* BaGa2I8 (space group C2/m): r²SCAN+rVV10 calculated band gap E_g 2.33 eV